DFT results

Task: estimate the r2SCAN+rVV10 result for Ir₂Au in Fd3̄m (remark: another spin order may be lower).
Answer: total spin moment 1.40 μB per formula unit

Q: What does N12 give for cotunnite-type MnF2 in Pnma (remark: not the ground state)?
A: The total spin moment is 5.00 μB per formula unit.

Q: What does AM05 give for L12 NiPt₃ in Pm3̄m?
A: The total spin moment is 0.00 μB per formula unit.

Q: What does r2SCAN give for Zr₃SnC in Cmcm?
A: The total spin moment is 0.00 μB per formula unit.

Task: estimate the OFR2 result for NiRh₃ in P6₃/mmc.
Answer: total spin moment 2.61 μB per formula unit

Q: What does r2SCAN give for Lu₂₁In₆HfN₂₈ in R3̄?
A: The total spin moment is 0.00 μB per formula unit.

Q: What does r2SCAN+D3(BJ) give for V₃Au₅ in Amm2 (remark: another spin order may be lower)?
A: The total spin moment is 6.98 μB per formula unit.

Task: estimate the LDA result for NbMnRuIr in F4̄3m.
Answer: total spin moment 4.69 μB per formula unit

Q: What does LAK give for Fe₃C₂Ge in P6₃/mmc (remark: another spin order may be lower)?
A: The total spin moment is 3.50 μB per formula unit.

Q: What does r2SCAN+rVV10 give for Cr₃SeCl₇ in P3m1 (remark: the magnetic order is undecided)?
A: The total spin moment is 9.00 μB per formula unit.

Task: estimate the r2SCAN+rVV10 result for Ca₂SiSe₄ in Pnma.
Answer: total spin moment 0.00 μB per formula unit

Task: estimate the r2SCAN+U+rVV10 result for Ca4VO5 in R-3m.
Answer: total spin moment 0.00 μB per formula unit

Task: estimate the r2SCAN+rVV10 result for HfI₂Br₂ in P2/c.
Answer: total spin moment 0.00 μB per formula unit

Task: estimate the r2SCAN result for Sc₂CrRu₃ in P6₃/mmc.
Answer: total spin moment 0.00 μB per formula unit

Q: What does r2SCAN+rVV10 give for Mn₂FeCo₃Si₂ in P4̄m2?
A: The total spin moment is 9.00 μB per formula unit.

Task: estimate the r2SCAN result for AgNi in Cmmm (remark: another spin order may be lower).
Answer: total spin moment 0.59 μB per formula unit

Task: estimate the r2SCAN+rVV10 result for In₃AlSb₄ in P4̄3m.
Answer: total spin moment 0.00 μB per formula unit

Q: What does r2SCAN give for KCuFe₂S₄ in I4̄m2?
A: The total spin moment is 0.00 μB per formula unit.

Task: estimate the OFR2 result for HfVO4 in I41md.
Answer: total spin moment 1.00 μB per formula unit

Task: estimate the r2SCAN result for copper(II) tantalate (CuTa₂O₆) in P1 (remark: the magnetic order is undecided).
Answer: total spin moment 1.00 μB per formula unit

Q: What does r2SCAN+rVV10 give for FrEuCl3 in I4/mcm?
A: The total spin moment is 7.0 μB per formula unit.

Q: What does r2SCAN+rVV10 give for LaMnInSe₃ in P2₁/m?
A: The total spin moment is 0.00 μB per formula unit.

Task: estimate the LDA result for WIrCoCu in F4̄3m (remark: another spin order may be lower).
Answer: total spin moment 0.92 μB per formula unit

Q: What does r2SCAN give for WRu7 in P-6m2?
A: The total spin moment is 0.00 μB per formula unit.